Calculations on trigonal KLiNpF6 in P-31c, no. 163 with DFT-r2SCAN yield an electron effective mass for density of states calculations of 34 m_0, an effective density of states in the conduction band at 300 K of 4.9e+21 per cm³, an energy separation to the next conduction band of the same spin of 0.00 eV, an energy of the opposite-spin conduction band minimum above the CBM of 0.24 eV, a hole DOS mass mdh of 41 m_0 and an effective valence band density of states (300 K) of 6.5e+21 per cm³. With r²SCAN+rVV10, we obtain for monoclinic K2AuU2Se6 in C2/m, no. 12 an electron effective mass for density of states calculations of 5.5 m_0, an effective density of states in the conduction band at 300 K of 3.2e+20 per cm³, an energy separation to the next conduction band of the same spin of 0.19 eV, an effective hole mass of 3.6 m_0, a hole DOS mass mdh of 5.8 m_0 and an effective valence band density of states (300 K) of 3.5e+20 per cm³. With DFT-r2SCAN, we obtain for triclinic Ti2ON2 in P1, no. 1 an electron effective mass for density of states calculations of 0.91 m_0, an effective density of states in the conduction band at 300 K of 2.2e+19 per cm³, a CB1–CB2 separation of 0.62 eV, an effective hole mass of 2.3 m_0, a hole DOS mass mdh of 2.3 m_0 and an effective valence band density of states (300 K) of 8.7e+19 per cm³. Calculations on tetragonal K2UO4 in I4/mmm, no. 139 with DFT-r2SCAN yield an electron effective mass for density of states calculations of 31 m_0, an effective density of states in the conduction band at 300 K of 4.4e+21 per cm³, a CB1–CB2 separation of 0.11 eV, an effective hole mass of 5.7 m_0, a hole DOS mass mdh of 5.6 m_0 and an effective valence band density of states (300 K) of 3.3e+20 per cm³. With r²SCAN+U, we obtain for PbCo2F8 in I-42m an electron effective mass for density of states calculations of 7.9 m_0, an effective density of states in the conduction band at 300 K of 5.6e+20 per cm³, an energy separation to the next conduction band of the same spin of 0.17 eV, an effective hole mass of 2.1 m_0, a hole DOS mass mdh of 5.4 m_0 and an effective valence band density of states (300 K) of 3.2e+20 per cm³. With r²SCAN+rVV10, we obtain for hexagonal CeHBrCl in P63mc, no. 186 an electron effective mass for density of states calculations of 20 m_0, an effective density of states in the conduction band at 300 K of 2.3e+21 per cm³, an energy separation to the next conduction band of the same spin of 0.00 eV, an effective hole mass of 29 m_0, a hole DOS mass mdh of 23 m_0 and an effective valence band density of states (300 K) of 2.7e+21 per cm³. Calculations on cubic CuFeCr4S8 in F-43m, no. 216 with DFT-r2SCAN yield an electron effective mass for density of states calculations of 2.7 m_0, an effective density of states in the conduction band at 300 K of 1.1e+20 per cm³, an energy separation to the next conduction band of the same spin of 0.00 eV, an energy of the opposite-spin conduction band minimum above the CBM of 0.66 eV, an effective hole mass of 0.67 m_0 and a hole DOS mass mdh of 1.1 m_0. With r²SCAN+rVV10, we obtain for rhombohedral FrAcSe2 in R-3m, no. 166 an electron effective mass for density of states calculations of 1.2 m_0, an effective density of states in the conduction band at 300 K of 3.4e+19 per cm³, a CB1–CB2 separation of 2.12 eV, an effective hole mass of 1.5 m_0, a hole DOS mass mdh of 5.5 m_0 and an effective valence band density of states (300 K) of 3.2e+20 per cm³.